Computed values

| crystal | space group | functional | result |
|---|---|---|---|
| cubic Nb-Pt-Cu compound Nb6PtCu | Pm-3 | r2SCAN | unit cell volume 135.8 Å³; number of atoms in the cell 8 |
| monoclinic Cd2S3Se3Sn4 | P2/m | PBE | unit cell volume 307.2 Å³; number of formula units Z 1 |
| LiO6Si2V clinopyroxene | C2/c | r²SCAN+D3(BJ) | conventional cell volume (Z = 4) 411.3 Å³; volume per atom 10.28 Å³ |
| Ca2Cu7Al3 | P2/m | r2SCAN | cell volume 188.5 Å³; number of atoms in the cell 12; volume per atom 15.71 Å³ |